Formula	Space group	Functional	Remark	Result
BaLa<sub>2</sub>BeO<sub>5</sub>	P2<sub>1</sub>/c, monoclinic	r2SCAN	-	electron Fröhlich coupling constant 4.51; polaronic binding energy of a conduction electron 295 meV; hole–LO-phonon Fröhlich coupling α<sub>h</sub> 4.01; hole polaron binding energy 261 meV; effective LO phonon energy ħω_LO 61 meV
tetragonal AgInSe<sub>2</sub>(110) on cubic CuI(110)	-	r2SCAN+rVV10	not checked against measurements	valence band step from CuI to AgInSe<sub>2</sub> -0.75 eV; conduction band step from CuI to AgInSe<sub>2</sub> -1.94 eV